First-principles data

Within PET-MAD-S 1.6+D3(BJ) (machine-learned potential), Ga3AlSe3S (P3m1) is found to have a conventional cell volume of 378.6 Å³ and a number of formula units Z of 2.
LiSrBO3 (P2_1/c) was studied in SCAN, where its cell volume V equals 278.2 Å³, its number of formula units Z equals 4 and its volume per atom equals 11.59 Å³.
BaCuO2 (Cmcm) was studied in DFT-PBEsol, where its unit cell volume (16 atoms) equals 252.3 Å³ and its volume per atom equals 15.77 Å³.
Within DFT-r2SCAN, Au8Ag (I4/mmm) is found to have a unit cell volume of 318.1 Å³ and a number of formula units Z of 2.
Within DFT-r2SCAN, rock-salt PbTe is found to have a cell volume of 279.0 Å³ and a number of atoms in the cell of 8.
Within DFT (LDA), PbCl4 (I-42m) is found to have a conventional cell volume (Z = 2) of 269.0 Å³ and a volume per atom of 26.90 Å³.
Within DFT-r2SCAN, HfOsAs (P-62m) is found to have a volume of the unit cell of 146.2 Å³ and a number of formula units Z of 3.
Within rev-vdW-DF2, ZnSnO2 (P4/nmm) is found to have a cell volume V (8 atoms) of 120.9 Å³.